Calculated properties

| compound | symmetry | method | result |
|---|---|---|---|
| potassium tetrachloroaurate(III) | P2<sub>1</sub>/c, #14 | r2SCAN+rVV10 | density of states effective mass for electrons 1.1 m₀; effective DOS N<sub>c</sub> (T = 300 K) 2.8e+19 cm⁻³; energy separation to the next conduction band 0.26 eV; effective mass of a hole (m*<sub>h</sub>) 4.2 m₀; density of states effective mass of holes 4.7 m₀; valence band effective density of states N<sub>v</sub> at 300 K 2.5e+20 cm⁻³ |
| C<sub>5</sub>H<sub>7</sub>NO | P2<sub>1</sub>/c, #14 | r2SCAN+rVV10 | density of states effective mass for electrons 4.1 m₀; effective DOS N<sub>c</sub> (T = 300 K) 2.1e+20 cm⁻³; energy separation to the next conduction band 0.00 eV; effective mass of a hole (m*<sub>h</sub>) 4.8 m₀; density of states effective mass of holes 5.8 m₀; valence band effective density of states N<sub>v</sub> at 300 K 3.5e+20 cm⁻³ |
| WO(PO4) | Pna21 | r2SCAN+U | density of states effective mass for electrons 4.7 m₀; effective DOS N<sub>c</sub> (T = 300 K) 2.6e+20 cm⁻³; energy difference from the first conduction band to the next with the same spin 0.00 eV; energy of the opposite-spin conduction band minimum above the CBM 0.60 eV; effective mass of a hole (m*<sub>h</sub>) 2.8 m₀; density of states effective mass of holes 4.1 m₀ |
| Sr<sub>3</sub>CaS<sub>4</sub> | P4/mmm, #123 | r2SCAN+rVV10 | density of states effective mass for electrons 0.96 m₀; effective DOS N<sub>c</sub> (T = 300 K) 2.4e+19 cm⁻³; energy separation to the next conduction band 0.00 eV; effective mass of a hole (m*<sub>h</sub>) 0.93 m₀; density of states effective mass of holes 1.9 m₀; valence band effective density of states N<sub>v</sub> at 300 K 6.8e+19 cm⁻³ |
| NaLi<sub>2</sub>AsSe<sub>4</sub> | I-42m, #121 | r2SCAN+rVV10 | density of states effective mass for electrons 0.50 m₀; effective DOS N<sub>c</sub> (T = 300 K) 8.9e+18 cm⁻³; energy separation to the next conduction band 2.38 eV; effective mass of a hole (m*<sub>h</sub>) 1.6 m₀; density of states effective mass of holes 1.4 m₀; valence band effective density of states N<sub>v</sub> at 300 K 4e+19 cm⁻³ |
| beta-rubidium silanide | - | DFT (r2SCAN) | density of states effective mass for electrons 0.79 m₀; effective DOS N<sub>c</sub> (T = 300 K) 1.8e+19 cm⁻³; energy separation to the next conduction band 0.76 eV; effective mass of a hole (m*<sub>h</sub>) 1.2 m₀; density of states effective mass of holes 1.4 m₀; valence band effective density of states N<sub>v</sub> at 300 K 4.2e+19 cm⁻³ |
| LaNb3O9 | P21/m | DFT (r2SCAN) | density of states effective mass for electrons 1.7 m₀; effective DOS N<sub>c</sub> (T = 300 K) 5.7e+19 cm⁻³; energy separation to the next conduction band 0.05 eV; effective mass of a hole (m*<sub>h</sub>) 6.1 m₀; density of states effective mass of holes 16 m₀; valence band effective density of states N<sub>v</sub> at 300 K 1.6e+21 cm⁻³ |
| cadmium orthovanadate | Cmce, #64 | DFT (r2SCAN) | density of states effective mass for electrons 4.2 m₀; effective DOS N<sub>c</sub> (T = 300 K) 2.2e+20 cm⁻³; energy separation to the next conduction band 0.04 eV; effective mass of a hole (m*<sub>h</sub>) 1.9 m₀; density of states effective mass of holes 1.9 m₀; valence band effective density of states N<sub>v</sub> at 300 K 6.7e+19 cm⁻³ |